DFT results

Sc4Ti3O12 (scandium titanium oxide) [No. 1]; DFT-r2SCAN; distance to the convex hull 16 meV atom⁻¹; cohesive energy Ec 6.98 eV/atom; density 4.21 g/cm3